r2SCAN meta-GGA run on orthorhombic CdInPS in Pmm2 finished: shear modulus = 24 GPa, Young's modulus = 64 GPa
r2SCAN meta-GGA run on tetragonal Y2TaPt9 in P4/mmm finished: shear modulus = 91.4 GPa, Young's modulus = 240 GPa, Poisson ratio = 0.31, density = 17.6 g/cm³, hydrostatic bulk modulus = 210 GPa, universal anisotropy index = 0.30
r2SCAN meta-GGA run on monoclinic Y2Ga2Si in C2/m finished: shear modulus = 50.8 GPa, Young's modulus = 126 GPa, Poisson ratio = 0.24, density = 5.38 g/cm³, hydrostatic bulk modulus = 80.0 GPa, universal anisotropy index = 0.73
r2SCAN meta-GGA run on tetragonal MgRuSb in P4/nmm finished: shear modulus = 43.2 GPa, Young's modulus = 113 GPa, Poisson ratio = 0.31, density = 7.00 g/cm³, hydrostatic bulk modulus = 96.6 GPa, universal anisotropy index = 1.6